Within DFT-r2SCAN, tetragonal BaNi2Ge2 (I4/mmm) is found to have an interband part of Im ε(ω) at a photon energy of 3 eV of 8.1 and an interband part of Im ε(ω) at a photon energy of 5 eV of 7.2. Within DFT-r2SCAN, orthorhombic CaLaCuSi3 (Fmmm) is found to have a zz component of the Ca electric-field-gradient tensor in its principal axis system of -0.03 ×10²¹ V/m², a zz component of the La electric-field-gradient tensor in its principal axis system of 2.29 ×10²¹ V/m², a ηQ(La) of 0.31, a magnitude of the La quadrupole coupling constant of 11.4 MHz, a maximum lanthanum nuclear quadrupole resonance (NQR) frequency of 2.42 MHz and a zz component of the Cu electric-field-gradient tensor in its principal axis system of 4.33 ×10²¹ V/m². Within HSE06 + spin-orbit coupling, the Ge–Al0.1875Ga0.8125As0.75P0.25 heterointerface on Ge(110) is found to have a ΔEv (first layer relative to the second layer) of 0.777 eV, a calculated bandgap of the first layer of 0.716 eV and a calculated bandgap of the second layer of 1.697 eV. A vacancy on the Zn sublattice in monoclinic ordered Cd0.5Zn0.5Te (Cm) (site 2a at 0.49 0 0.49, in the growth that favours it most) was studied in r²SCAN+rVV10 with HSE06 band edges, where its E_f(q = +3, EF = E_VBM) equals 2.08 eV, its E_f(q = +2, EF = E_VBM) equals 1.68 eV, its E_f(q = +1, EF = E_VBM) equals 2.49 eV, its E_f(q = 0, EF = E_VBM) equals 1.69 eV, its E_f(q = -1, EF = E_VBM) equals 1.77 eV and its E_f(q = -2, EF = E_VBM) equals 2.39 eV. Within rev-vdW-DF2, HI3 (P21/m) is found to have a cell volume per atom of 37.1 Å³/atom. ZrPd2Sn (P63/mmc) was studied in DFT-r2SCAN, where its cell volume per atom equals 18.6 Å³/atom. monoclinic MnSn2(BO3)2 (C2/m) was studied in r²SCAN+U+rVV10 shifted to the HSE06 gap, where its calculated optical absorption onset relative to Eg equals 0.08 eV, its E_onset (direct absorption, α = 10/μm) equals 3.30 eV, its 589 nm absorption coefficient due to k-conserving transitions equals 0.00 per μm and its theoretical maximum power conversion efficiency of a 0.5 μm thick solar cell from direct absorption equals 8.2 %. tetragonal SrPdZn6 (P4/mmm) was studied in DFT-r2SCAN, where its magnitude of the Pd quadrupole coupling constant equals 22.5 MHz and its maximum palladium nuclear quadrupole resonance (NQR) frequency equals 6.74 MHz. hexagonal Sc3In was studied in r²SCAN, for the best-conducting or the mean polarisation (remark: above a zero of ε1 at 0.57 eV that is too damped to count), where its Epl of the lowest plasmon mode (best-conducting or average polarization) equals 12.88 eV. P-type conduction in monoclinic ordered SrSe0.2S0.8 (C2/m) was studied in r²SCAN + spin-orbit coupling, where its Seebeck coefficient (1e+18 cm⁻³ doping, 300 K) equals 509 uV/K, its Seebeck coefficient (1e+19 cm⁻³ doping, 300 K) equals 316 uV/K, its Seebeck coefficient (1e+20 cm⁻³ doping, 300 K) equals 153 uV/K and its Seebeck coefficient (1e+21 cm⁻³ doping, 300 K) equals 54 uV/K. Within r²SCAN + spin-orbit coupling, mobile electrons in monoclinic MgSnAsP (Cc) is found to have a maximum S²σ/τ at room temperature of 18 ×10¹⁰ W/(m K² s), a maximum S²σ/τ at 600 K of 55 ×10¹⁰ W/(m K² s) and a maximum S²σ/τ at 900 K of 85 ×10¹⁰ W/(m K² s). Within HSE06 with r²SCAN's spin-orbit shift, ScOBr on SiH is found to have a calculated bandgap of the bottom layer of 2.91 eV and a calculated bandgap of the top layer of 4.83 eV. Within DFT (LDA), tetragonal ZrTi5Fe4Cu2 (I4/mmm) is found to have a cell volume per atom of 13.0 Å³/atom. Within DFT-r2SCAN, tetragonal PbSn4SeTe4 (I4mm) is found to have a lowest optical phonon frequency at Γ (imaginary shown as negative) of -78.61 cm^-1. Sc3InO6 (R-3) was studied in HSE06+BSE, where its binding energy of the first direct exciton equals 0.545 eV, its lowest dipole-allowed exciton energy equals 5.294 eV and its n_BSE(589 nm) equals 2.113. Hf2CuZn (Amm2) was studied in DFT-r2SCAN, where its calculated fundamental gap including spin–orbit effects equals 0.00 eV. The (100) facet of monoclinic Nb2Rh5Pt5 (C2/m) (5.2 Å film) was studied in DFT-r2SCAN, where its specific surface energy equals 2.33 J m⁻². Within DFT-r2SCAN, WCrCoIr (Pmmm) is found to have a bare plasma frequency ωpl of 5.31 eV, a root-mean-square Fermi velocity of 4.28 ×10⁵ m/s, a product of resistivity and mean free path of 8.36 ×10⁻¹⁶ Ω m², a plasma frequency along the direction where it is lowest of 4.98 eV, an ωp,max of 5.74 eV and an electrical resistivity times electron mean free path (ρ·λ) for transport along the best axis of 7.84 ×10⁻¹⁶ Ω m². Within r²SCAN + spin-orbit coupling, holes in Ba2BiVO6 (Cmc21) (remark: The holes are so heavy that they may hop rather than move in bands, which the calculation assumes) is found to have a Seebeck coefficient (1e+18 cm⁻³ doping, 900 K) of 769 uV/K, a Seebeck coefficient (1e+19 cm⁻³ doping, 900 K) of 570 uV/K, a Seebeck coefficient (1e+20 cm⁻³ doping, 900 K) of 371 uV/K and a Seebeck coefficient (1e+21 cm⁻³ doping, 900 K) of 167 uV/K. Within DFT-r2SCAN, orthorhombic SrAu3 (Pnma) is found to have a L* of 77, an a* value of 4, a yellowness (b*) of 7 and a C*ab of 8. Within DFT-r2SCAN, monoclinic ScZn4Al (C2/m) is found to have a bare plasma frequency ωpl of 5.85 eV, a root-mean-square Fermi velocity of 8.50 ×10⁵ m/s, a product of resistivity and mean free path of 12.6 ×10⁻¹⁶ Ω m², a plasma frequency along the direction where it is lowest of 5.25 eV, an ωp,max of 6.90 eV and an electrical resistivity times electron mean free path (ρ·λ) for transport along the best axis of 10.1 ×10⁻¹⁶ Ω m². A neutral vacancy on the P sublattice in tetragonal BPSe4 (I-4) (30-atom cell) was studied in HLE17, where its calculated largest eigenvalue gap in the neighborhood of the Fermi level equals 1.329 eV and its calculated gap between the highest occupied and lowest unoccupied levels equals 0.000 eV. Within r²SCAN+rVV10 shifted to the HSE06 gap, trigonal Tb2SiI2 (P-3m1) is found to have a real part of the refractive index at 589 nm with the electric field perpendicular to c of 1.85 and a nc(589 nm) of 3.40. rhombohedral TaMnZn (R-3m) was studied in DFT-r2SCAN, where its N(EF) with SOC equals 0.60 per eV per atom and its cohesive energy per atom with spin-orbit coupling (SOC) equals 4.18 eV/atom.